First-principles data

Within r²SCANh, RbAg5Se3 (P4/nbm) is found to have a unit-cell volume (Z = 2) of 413.5 Å³. ReTaO$_6$ (P2$_1$, #4) was studied in r2SCAN, where its unit cell volume (16 atoms) equals 215.4 Å³. As$_{12}$SeS$_8$ (P-1, #2) was studied in r²SCAN+D4, where its conventional cell volume equals 1147 Å³ and its number of atoms in the cell equals 42. Within SevenNet-0+D3(BJ) (machine-learned potential), BaSrTe2O6 (Pm) is found to have a volume of the unit cell of 176.1 Å³ and a number of formula units Z of 1. TiPtCuZn (I-4m2) was studied in PBEsol, where its volume of the conventional unit cell equals 111.2 Å³, its number of formula units Z equals 2 and its volume per atom equals 13.90 Å³. InTiN2 (P3) was studied in r2SCAN, where its unit cell volume equals 981.2 Å³ and its number of atoms in the cell equals 76. Cs$_2$GeAs$_2$ (Ibam, #72) was studied in vdW-DF-cx, where its cell volume (Z = 4) equals 718.2 Å³. Within rVV10, Al2S2BrI (Pmm2) is found to have a unit cell volume of 148.2 Å³ and a number of formula units Z of 1. Within r²SCAN+D3(BJ)-ATM, indium niobate (InNbO$_4$) (F-43m, #216) is found to have a cell volume V (Z = 4) of 704.0 Å³ and a volume per atom of 29.33 Å³. Within r²SCAN+rVV10, CuTeSe (P2$_1$3, #198) is found to have a unit cell volume (Z = 4) of 256.1 Å³. Within AM05, hexagonal Mn$_5$Si$_3$ is found to have a unit-cell volume of 174.7 Å³ and a number of formula units Z of 2. rock-salt lutetium monosulfide was studied in PBEsol, where its unit cell volume (8 atoms) equals 149.4 Å³ and its volume per atom equals 18.67 Å³. Within r2SCAN, Mg4Pt3Sb4 (P-43m) is found to have a unit cell volume (11 atoms) of 245.0 Å³. Al$_2$W$_3$TaTi$_4$ (P4mm, #99) was studied in MACE-MPA-0 (machine-learned potential), where its cell volume V equals 164.0 Å³ and its number of atoms in the cell equals 10. Ti2SSeTe2 (No. 6) was studied in rVV10, where its unit cell volume equals 148.2 Å³, its number of formula units Z equals 1 and its volume per atom equals 24.70 Å³. Within MACE-MPA-0 (machine-learned potential), V$_4$ZrN$_5$ (Immm, #71) is found to have a volume of the conventional unit cell of 189.2 Å³ and a number of formula units Z of 2. Fe$_2$Ti$_3$N$_2$ (I4/mmm, #139) was studied in r2SCAN, where its cell volume V (14 atoms) equals 152.9 Å³. Li2SrMgF6 (No. 146) was studied in HSE06, where its volume of the unit cell (hexagonal axes, 30 atoms) equals 345.3 Å³. Within MACE-MPA-0 (machine-learned potential), AgTl$_3$Rb$_2$O$_2$S (Pmm2, #25) is found to have a cell volume (9 atoms) of 275.2 Å³ and a volume per atom of 30.58 Å³. Within MACE-MPA-0 (machine-learned potential), TiMoZr$_2$Si$_4$ (Pm, #6) is found to have a unit cell volume of 128.5 Å³ and a number of atoms in the cell of 8. BaRbI$_3$ (Pnma, #62) was studied in r2SCAN, where its unit cell volume (Z = 4) equals 939.4 Å³ and its volume per atom equals 46.97 Å³. Within SevenNet-0 (machine-learned potential), ZrBaS$_2$F$_2$ (P4mm, #99) is found to have a conventional cell volume of 109.0 Å³ and a number of formula units Z of 1. Within rev-vdW-DF2, NbWTe4 (Cm) is found to have a unit cell volume (Z = 2) of 310.9 Å³. Within SG4, Ba2AlSnP (P21/m) is found to have a cell volume (Z = 2) of 333.8 Å³. Within r2SCAN, Ag2InAlO4 (Pc) is found to have a unit cell volume of 230.9 Å³ and a number of formula units Z of 2. CsSc(SeO3)2 (Pnma) was studied in revTPSS, where its unit cell volume equals 720.8 Å³ and its number of atoms in the cell equals 40. Sr2Ni4Si3Ge (Amm2) was studied in HSE03, where its unit cell volume equals 339.7 Å³, its number of formula units Z equals 2 and its volume per atom equals 16.98 Å³. Within rVV10, GeBi2Te4 (R-3m) is found to have a unit cell volume (hexagonal axes, 21 atoms) of 712.2 Å³. Within GAM, Ga$_2$Ir$_2$ZrHfMg$_2$ (P-4m2, #115) is found to have a unit cell volume (8 atoms) of 138.8 Å³. Within r2SCAN, Ca3CdPb2 (P4/nmm) is found to have a cell volume V of 348.2 Å³ and a number of formula units Z of 2. Na3Cu3Sb2Se2S6 (P1) was studied in PBEsol, where its volume of the conventional unit cell equals 376.5 Å³, its number of formula units Z equals 1 and its volume per atom equals 23.53 Å³. Within PBEsol, alpha-VSr$_2$O$_4$ (I4/mmm, #139) is found to have a volume of the unit cell (Z = 2) of 180.3 Å³.